Task: estimate the r2SCANh result for ZnBa₃O₄ (R3̄c).
Answer: electronic permittivity 3.80, lowest optical vibration at Γ 60 cm⁻¹ and highest vibration at Γ, with the longitudinal shift 600 cm⁻¹

Task: estimate the r2SCAN result for ZnMnTiS4 (Imma).
Answer: bulk modulus 80 GPa

Task: estimate the r2SCAN+rVV10 result for InAuMgSe₃ (P1).
Answer: volume 27 Å³/atom

Q: What does r2SCAN give for the (110) surface of FePdTeO6 (P42nm) (ending in half a plane of O over 2 O, from the bulk band edges)?
A: The surface ionization energy is 6.6 eV.

Task: estimate the r2SCAN result for In₃IrCa₂ (P6₃/mmc).
Answer: colour CIELAB (L*) 78, colour CIELAB (a*) 1, colour CIELAB (b*) 1 and colour CIELAB (C*) 1

Task: estimate the LC-ωPBE result for BeCd₃S₂Te₂ (Pm) (-0.75% biaxial strain in the (001) plane).
Answer: computed band gap 6.1 eV

Q: What does r2SCAN give for MnSc₂Ge₂ (C2/m)?
A: The states at the Fermi level per eV per atom of its element (Sc 3d) is 0.47, the states at the Fermi level per eV per atom of its element (Mn 3d) is 0.27, the states at the Fermi level per eV per atom of its element (Ge 4s) is 0.008 and the states at the Fermi level per eV per atom of its element (Ge 4p) is 0.090.

Task: estimate the HSE06 result for GaInBi₂Ba₄O₁₂ (R3̄).
Answer: computed band gap 0.9 eV